Simulation summary

vdW-DF-C09 predicts that a (101) slab of Mn3N2 (with a thickness of about 11 Å) (remark: not the ground state) has a magnetic moment per atom of 0.95 μB per atom.